Task: estimate the HSE result for the F-Al pair (FO–AlHf) in baddeleyite-type hafnium dioxide (remark: the host may rearrange around Al_Hf–F_O(+2); the host may rearrange around Al_Hf(+1)).
Answer: E_bind for Fermi level at the host's own trapped hole's level (energy released on pairing) -0.03 eV

Task: estimate the HSE result for Ga on Si's site next to Ge on Si's site in 4H-SiC (P63mc).
Answer: E_bind for p-type limit, E_F = E_v (energy released on pairing) -0.04 eV, E_bind for E_F = E_v + E_g/2 (energy released on pairing) -0.05 eV, E_bind for n-type limit, E_F = E_c (energy released on pairing) -0.05 eV and E_bind for neutral pair from neutral constituents (energy released on pairing) -0.04 eV

Q: What does HSE give for the vacancy-Mg pair (VN–MgAl) in w-aluminium nitride?
A: The E_bind for Mg_{Al}^{-1} + V_{N}^{+3} ⇌ (Mg_{Al}-V_{N})^{+2} (energy released on pairing) is 2.12 eV, the E_bind for Mg_{Al}^{-1} + V_{N}^{+2} ⇌ (Mg_{Al}-V_{N})^{+1} (energy released on pairing) is 1.74 eV, the E_bind for Mg_{Al}^{-1} + V_{N}^{+1} ⇌ (Mg_{Al}-V_{N})^{0} (energy released on pairing) is 1.20 eV, the E_bind for Mg_{Al}^{-1} + V_{N}^{0} ⇌ (Mg_{Al}-V_{N})^{-1} (energy released on pairing) is 0.59 eV and the E_bind for Mg_{Al}^{-1} + V_{N}^{-1} ⇌ (Mg_{Al}-V_{N})^{-2} (energy released on pairing) is -0.04 eV.

Q: What does HSE give for C on Al's site next to Ga on Al's site in α-Al2O3 (R-3c)?
A: The E_bind for C_{Al}^{+3} + Ga_{Al}^{0} ⇌ (C_{Al}-Ga_{Al})^{+3} (energy released on pairing) is 0.22 eV, the E_bind for C_{Al}^{+2} + Ga_{Al}^{0} ⇌ (C_{Al}-Ga_{Al})^{+2} (energy released on pairing) is 0.23 eV and the E_bind for C_{Al}^{+1} + Ga_{Al}^{0} ⇌ (C_{Al}-Ga_{Al})^{+1} (energy released on pairing) is 0.17 eV.

Q: What does r²SCAN give for the N-Al pair (NGe–AlGe) in diamond-cubic germanium?
A: The E_bind for Al_{Ge}^{-1} + N_{Ge}^{+1} ⇌ (Al_{Ge}-N_{Ge})^{0} (energy released on pairing) is 1.25 eV and the E_bind for Al_{Ge}^{-1} + N_{Ge}^{-1} ⇌ (Al_{Ge}-N_{Ge})^{-2} (energy released on pairing) is 0.91 eV.

Q: What does HSE give for the vacancy-Mg pair (VO–MgIn) in bixbyite indium sesquioxide (Ia-3) (remark: the host may rearrange around Mg_In(+1))?
A: The E_bind for Fermi level at the host's own trapped hole's level (energy released on pairing) is 0.25 eV.

Q: What does HSE give for La on Hf's site next to Mg on Hf's site in HfZrO4 (Pc) (an ordered alloy)?
A: The E_bind for La_{Hf}^{-1} + Mg_{Hf}^{-2} ⇌ (La_{Hf}-Mg_{Hf})^{-3} (energy released on pairing) is -0.16 eV.

Task: estimate the HSE result for Mg on Si's site next to Si on N's site in beta-Si3N4 (P63/m).
Answer: E_bind for p-type limit, E_F = E_v (energy released on pairing) 9.04 eV, E_bind for E_F = E_v + E_g/2 (energy released on pairing) 1.47 eV, E_bind for n-type limit, E_F = E_c (energy released on pairing) -1.15 eV and E_bind for neutral pair from neutral constituents (energy released on pairing) 5.94 eV